Computed values

With PBEsol+DMFT, we obtain for In2CuGa3O6 [C2/m] a calculated band gap of 0.00 eV. Calculations on CaCdZrTiO6 [P42] with r2SCAN meta-GGA yield a calculated band gap of 3.14 eV.